Simulation summary

- Rb₂AsO₃F (space group No. 62): r²SCAN unit cell volume (28 atoms) 552.4 Å³
- Ba4TeSe3S4 (space group Cm): r²SCAN+D3(BJ) unit cell volume 747.2 Å³, number of formula units Z 2